Simulation summary

compound; method; Frohlich binding (hole) [meV]; Frohlich binding (electron) [meV]
chalcopyrite GaAgSe2; DFT (r2SCAN); 14; 7